DFT results

compound & symmetry & theory & result \\
\hline
Zr4PN3 & P63/mmc & r2SCAN & energy above the hull (EAH) 85 meV/atom; cohesive energy (E$_{coh}$) 6.83 eV atom⁻¹; DOS at E$_F$ 0.20 per eV per atom; unrenormalised electronic heat capacity coefficient 3.68 mJ/(mol K²); ρ$_{calc}$ 6.71 g/cm^3 \\
RhPt4 & I4/m & r2SCAN & energy above the hull (EAH) 0.0 meV/atom; cohesive energy (E$_{coh}$) 5.65 eV atom⁻¹; DOS at E$_F$ 1.26 per eV per atom; unrenormalised electronic heat capacity coefficient 14.85 mJ/(mol K²); ρ$_{calc}$ 19.48 g/cm^3; formation energy E$_f$ calculated with spin–orbit coupling (SOC) -0.023 eV atom⁻¹ \\